Computed values

Calculations on triclinic NaLa(SeO4)2 (P-1) with r²SCAN yield an Eg (r2SCAN, no SOC) of 4.56 eV. With r²SCAN+SOC, we obtain for neutral antisite Zr on the Sc sublattice in orthorhombic ScHfZr6 (Amm2) (32-atom supercell, referenced to the pure elements) (remark: doubtful: it includes the strain energy of another functional's geometry) an E_form of 0.11 eV.